Crystal; Symmetry; Case; Functional; Remark; Result
yttrium nickel boride YNi5B2; Immm, no. 71; -; r2SCAN; -; "Y 4d projected DOS at the Fermi level (states/eV per Y atom) 0.56; Ni 3d projected DOS at the Fermi level (states/eV per Ni atom) 0.47; B 2p projected DOS at the Fermi level (states/eV per B atom) 0.31"
Ba2MnN3; Cmce; -; r2SCAN; -; "minimum manganese–nitrogen bond distance d_min 1.73 Å; minimum barium–nitrogen bond distance d_min 2.80 Å"
Y3Ir2Pd; Cmmm; neutral Ir vacancy, 24-atom cell, from the pure elements; LDA; doubtful: it includes the strain energy of another functional's geometry; E_form 1.5 eV
YHAt2; P63/mmc; -; rVV10; -; "Voigt–Reuss–Hill shear modulus 14.86 GPa; Hill-averaged Young's modulus 38.02 GPa; elastic stiffness coefficient c11 74.75 GPa; elastic stiffness coefficient c12 23.39 GPa; elastic stiffness coefficient c13 10.28 GPa"
Co6GaAl5 intermetallic; Cmmm, no. 65; (001) biaxial strain, ε = +1%; r2SCAN; -; "longest Co bond length in the first coordination shell 2.469 Å; strain perpendicular to the (001) plane -0.739 %"
Ga6Se5S; Cm; -; rVV10; -; formation energy per atom -0.6 eV/atom
F3Mn2O; Cmcm, no. 63; -; r²SCAN+U; -; "E_VBM − E_VBM(opposite spin) 1.97 eV; E_CBM(opposite spin) − E_CBM 2.59 eV"
tetragonal PbTiO3 (100) with a tetragonal WB (112) overlayer; -; -; r²SCAN+rVV10; this method failed a lab check: work of separation; ideal work of separation 1.56 J/m2
indium aluminum nitride InAlN2; Pna21, no. 33; at a temperature of 300 K; r2SCAN; -; "lattice thermal conductivity along the a axis 50 W m⁻¹ K⁻¹; phonon thermal conductivity along b 54 W m⁻¹ K⁻¹; c-axis phonon thermal conductivity k_ph 53 W m⁻¹ K⁻¹"
yttrium scandium nitride YSc2N3; P-3m1, no. 164; -; r2SCAN; -; "Fröhlich α (electrons) 0.574; polaron binding energy for electrons 44 meV; polaron effective mass m*_p (electron) 0.26 m_e; hole Fröhlich coupling constant 0.764; hole polaron binding energy 58 meV; h⁺ polaron eff. mass 0.54 m_e"
calcium nickel rhodium arsenide Ca3Ni2Rh2As4; P-3m1, no. 164; -; r2SCAN; -; "minimum nickel–arsenic bond distance d_min 2.32 Å; minimum rhodium–arsenic bond distance d_min 2.40 Å; minimum calcium–arsenic bond distance d_min 3.04 Å"
NPtSbSr2; P4/mmm, no. 123; -; r²SCAN+rVV10; -; "free-carrier plasma energy without interband screening 4.78 eV; lowest principal unscreened plasma frequency 1.28 eV; lowest plasmon energy ħω_pl 7.50 eV; interband absorption onset energy 0.47 eV; solar absorptance of an opaque sample 53 %"
cesium zinc hafnium sulfide Cs2ZnHfS4; Fddd, no. 70; -; r²SCAN+rVV10; -; "E above hull 60 meV per atom; cohesive energy per atom 4.30 eV/atom; mass density 4.16 g/cm^3; ΔE_f with SOC -1.521 eV/atom"
barium aluminum silicide BaAl2Si2; I4/mmm, no. 139; -; r2SCAN; metallic, and in good metals electrons carry most of the heat; "electronic thermal conductivity κ_e at 300 K estimated using the Wiedemann-Franz law 21 W m⁻¹ K⁻¹; K/μ 2.01; longitudinal acoustic velocity 4.80 km s⁻¹; shear wave velocity 2.62 km s⁻¹; Debye sound velocity v_D 2.92 km s⁻¹; θ_Debye 306 K; κ_min 0.69 W m⁻¹ K⁻¹"
half-Heusler GePdTi; -; +1.5% equibiaxial strain in (110), other strain components zero; r2SCAN; -; "energy relative to the unstrained structure 7.584 meV per atom; average in-plane normal stress (+ tensile, − compressive) 4.748 GPa"
ilmenite-type MnNiO3; -; at a temperature of 600 K; r²SCAN+U; -; "κ_L along a in a single 100 nm grain 7.3 W m⁻¹ K⁻¹; lattice thermal conductivity along the b axis within a single 100 nm grain 7.3 W m⁻¹ K⁻¹; c-axis lattice thermal conductivity of a single 100 nm grain 6.3 W m⁻¹ K⁻¹"
Mo6S8Sb; R-3, no. 148; -; r2SCAN; -; incompressibility 85 GPa
La5PTe4; I4/mmm, no. 139; -; r2SCAN; -; incompressibility 59 GPa
nickel monosilicide (NiSi); Pmmn, no. 59; single arsenic impurity atom; r2SCAN; "it replaces Si; with a chemical potential of -0.16 eV for the replaced atom"; solution energy referenced to the solute's elemental chemical potential 1.09 eV
Fe–Co–B glass (43 at.% Fe, 36 at.% Co and 21 at.% B); -; -; r2SCAN; a learned potential made the glass; "phonon heat capacity C_v(100 K) in the harmonic approximation 0.226 J/(g K); phonon heat capacity C_v(150 K) in the harmonic approximation 0.326 J/(g K); phonon heat capacity C_v(200 K) in the harmonic approximation 0.387 J/(g K); phonon heat capacity C_v(250 K) in the harmonic approximation 0.426 J/(g K); phonon heat capacity C_v(300 K) in the harmonic approximation 0.451 J/(g K); phonon heat capacity C_v(400 K) in the harmonic approximation 0.480 J/(g K)"
Cs6TlSb3; P21/m; -; r²SCAN+rVV10; -; "⟨V_Bader⟩(Cs) 41.1 Å³; ⟨V_Bader⟩(Tl) 35.1 Å³; ⟨V_Bader⟩(Sb) 57.8 Å³"
bismuth rhodium sulfide BiRhS; P213, no. 198; -; Boltzmann equation in the hybrid HSE06; -; "HSE06 BTE fraction of phonon thermal conductivity arising from intermode tunneling at 300 K 0.24 %; lattice thermal conductivity anisotropy ratio κ_max/κ_min at 300 K (BTE, HSE06) 1.00; lowest directional lattice thermal conductivity at 300 K from the Boltzmann transport equation with HSE06 30.02 W m⁻¹ K⁻¹; HSE06-BTE average phonon linewidth normalized by frequency at 300 K 0.46 %; directionally averaged HSE06 κ_L at 300 K 30.02 W m⁻¹ K⁻¹"
Zr2Rh3Zn2 intermetallic; C2/m, no. 12; -; r2SCAN; -; "free-carrier plasma frequency 3.83 eV; Fermi-surface rms average of v_F 4.82 ×10⁵ m/s; resistivity–mean free path product (ρλ) 17.4 ×10⁻¹⁶ Ω m²; lowest plasma frequency ω_p 3.71 eV; largest principal plasma frequency 3.95 eV; product of bulk resistivity and mean free path (ρ_0λ) along the optimal axis 16.3 ×10⁻¹⁶ Ω m²"
CaIrSn2 intermetallic; Cmcm, no. 63; -; r2SCAN; -; "temperature coefficient of resistivity at 300 K 0.35 % per K; volume resistivity at 77 K 3.9 uOhm cm; 300 K resistivity of a 8 nm line along the most conductive of the three axes 31 uOhm cm; electronic mean free path λ at T = 300 K weighted by contribution to the current 10 nm; transport relaxation time τ_tr (Drude model, 300 K) 14 fs; electronic thermal conductivity κ_e at 300 K estimated using the Wiedemann-Franz law 34 W m⁻¹ K⁻¹"